DFT results

r2SCAN meta-GGA predicts that BaN4 (P-1) has a visible transmittance T_vis at a film thickness of 10 nm of 78 %, a spectral width of the indefinite-permittivity range of 0.70 eV and a mean interband ε″ (800–2500 nm) of 17.